Simulation summary

| Formula | Space group | Method | Result |
|---|---|---|---|
| rhombohedral RbTlI2 | R-3m, no. 166 | r²SCAN shifted to the HSE06 gap + SOC | ordinary refractive index at 589 nm 2.13; nc(589 nm) 2.09 |
| Sr2NbVO6 | I4/m | r²SCAN+U shifted to the HSE06 gap | ordinary refractive index at 589 nm 2.32; nc(589 nm) 2.35 |
| tetragonal Na2USiO6 | I4_1/acd, no. 142 | r²SCAN shifted to the HSE06 gap | ordinary refractive index at 589 nm 1.80; nc(589 nm) 1.76 |
| Ti3GeO8 | C222 | r²SCAN shifted to the HSE06 gap | refractive index along the a axis at 589 nm 2.27; RI at 589 nm (along b) 2.28; nc(589 nm) 2.27 |
| LaYCu2O2Se2 | P4mm | r²SCAN shifted to the HSE06 gap | ordinary refractive index at 589 nm 2.87; nc(589 nm) 2.70 |
| triclinic RbNbO3 | P-1, no. 2 | r²SCAN shifted to the HSE06 gap | refractive index n for 589 nm light polarised at 26° to the c axis 1.87; refractive index at 589 nm in a direction 24° from the b axis 1.90; refractive index at 589 nm in a direction 26° from the a axis 1.92 |
| monoclinic CoFeP4O12 | C2/c, no. 15 | r²SCAN+U shifted to the HSE06 gap | refractive index nearly perpendicular to (100) at a wavelength of 589 nm 1.64; RI at 589 nm (along b) 1.65; refractive index n for 589 nm light polarised at 8° to the c axis 1.67 |
| rhombohedral Sc2(SO4)3 | R-3c, no. 167 | r²SCAN shifted to the HSE06 gap | ordinary refractive index at 589 nm 1.61; nc(589 nm) 1.60 |
| LuMnO3 | P63cm | r²SCAN+U shifted to the HSE06 gap | ordinary refractive index at 589 nm 2.18; nc(589 nm) 2.27 |
| rhombohedral LiGdS2 | R-3m, no. 166 | r²SCAN shifted to the HSE06 gap | ordinary refractive index at 589 nm 2.54; nc(589 nm) 2.41 |
| C14H17N3S | P-1 | r²SCAN+rVV10 shifted to the HSE06 gap | refractive index at 589 nm in a direction 29° from the a axis 1.61; refractive index n for 589 nm light polarised at 48° to the c axis 2.00; refractive index n for 589 nm light polarised at 59° to the c axis 3.48 |
| Ba2CdP2 | Cmc21 | r²SCAN+rVV10 shifted to the HSE06 gap | refractive index along the a axis at 589 nm 3.62; RI at 589 nm (along b) 3.51; nc(589 nm) 3.53 |
| triclinic HgI2Cl | P1, no. 1 | r²SCAN+rVV10 shifted to the HSE06 gap | refractive index n for 589 nm light polarised at 19° to the c axis 1.99; refractive index at 589 nm in a direction 36° from the b axis 2.37; refractive index at 589 nm in a direction 46° from the a axis 3.11 |
| monoclinic Na3Ba2PaS6 | C2/m, no. 12 | r²SCAN+rVV10 shifted to the HSE06 gap | refractive index at 589 nm normal to the ab plane 2.18; RI at 589 nm (along b) 2.25; refractive index along the a axis at 589 nm 2.26 |
| monoclinic RbVO(P2O7) | P2_1/c, no. 14 | r²SCAN shifted to the HSE06 gap | refractive index n for 589 nm light polarised at 21° to the c axis 1.76; RI at 589 nm (along b) 1.81; refractive index at 589 nm in a direction 22° from the a axis 1.86 |
| Ba3Sc2O6 | I4/mmm | r²SCAN shifted to the HSE06 gap | ordinary refractive index at 589 nm 1.97; nc(589 nm) 2.03 |
| tetragonal Cu2MgO4 | I4_1/a, no. 88 | r²SCAN shifted to the HSE06 gap | ordinary refractive index at 589 nm 2.98; nc(589 nm) 3.64 |
| tetragonal LiAgAl2Se4 | I-4, no. 82 | r²SCAN shifted to the HSE06 gap | ordinary refractive index at 589 nm 2.42; nc(589 nm) 2.39 |
| tetragonal CuFeCrO4 | P4_122, no. 91 | r²SCAN+U shifted to the HSE06 gap | ordinary refractive index at 589 nm 2.24; nc(589 nm) 2.12 |
| monoclinic AgZnF5 | C2/c, no. 15 | r²SCAN shifted to the HSE06 gap | refractive index n for 589 nm light polarised at 4° to the c axis 1.51; RI at 589 nm (along b) 2.67; refractive index nearly perpendicular to (100) at a wavelength of 589 nm 3.31 |
| tetragonal Cs4PtS | P4/mmm, no. 123 | r²SCAN shifted to the HSE06 gap | ordinary refractive index at 589 nm 2.29; nc(589 nm) 2.25 |
| CaVTeO6 | P-31c | r²SCAN shifted to the HSE06 gap | ordinary refractive index at 589 nm 2.07; nc(589 nm) 1.88 |
| tetragonal Cu2HgO4 | I4_1/amd, no. 141 | r²SCAN shifted to the HSE06 gap | ordinary refractive index at 589 nm 3.10; nc(589 nm) 2.35 |
| trigonal La2H2TeSe | P-3m1, no. 164 | r²SCAN shifted to the HSE06 gap | ordinary refractive index at 589 nm 2.95; nc(589 nm) 3.00 |
| orthorhombic DyAsTe | Pnma, no. 62 | r²SCAN shifted to the HSE06 gap | refractive index along the a axis at 589 nm 4.71; RI at 589 nm (along b) 4.82; nc(589 nm) 3.69 |
| triclinic C19H16N2O | P-1, no. 2 | r²SCAN+rVV10 shifted to the HSE06 gap | refractive index n for 589 nm light polarised at 41° to the c axis 1.68; refractive index at 589 nm in a direction 45° from the a axis 1.87; refractive index n for 589 nm light polarised at 51° to the c axis 2.09 |
| CaAg2ZnF8 | P-1 | r²SCAN shifted to the HSE06 gap | refractive index n for 589 nm light polarised at 46° to the c axis 1.56; refractive index n for 589 nm light polarised at 48° to the c axis 1.83; refractive index at 589 nm in a direction 37° from the a axis 1.91 |
| triclinic C2H7O2N3 | P-1, no. 2 | r²SCAN+rVV10 shifted to the HSE06 gap | refractive index at 589 nm in a direction 40° from the a axis 1.53; refractive index n for 589 nm light polarised at 35° to the c axis 1.75; refractive index at 589 nm in a direction 27° from the b axis 1.84 |
| monoclinic Mn4(C2O4)(PO4)2·2H2O | P2_1/c, no. 14 | r²SCAN+U+rVV10 shifted to the HSE06 gap | RI at 589 nm (along b) 1.59; refractive index at 589 nm in a direction 31° from the a axis 1.64; refractive index n for 589 nm light polarised at 58° to the c axis 1.70 |
| RbSeO2F | P21/m | r²SCAN shifted to the HSE06 gap | refractive index n for 589 nm light polarised at 20° to the c axis 1.54; refractive index at 589 nm in a direction 36° from the a axis 1.65; RI at 589 nm (along b) 1.72 |
| tetragonal C8H24MnN2Se10Sn4 | I-4, no. 82 | r²SCAN+rVV10 shifted to the HSE06 gap | ordinary refractive index at 589 nm 2.36; nc(589 nm) 2.40 |
| HgCdPCl2 | C2/m | r²SCAN+rVV10 shifted to the HSE06 gap | refractive index n for 589 nm light polarised at 47° to the c axis 2.35; refractive index at 589 nm in a direction 21° from the a axis 2.51; RI at 589 nm (along b) 2.58 |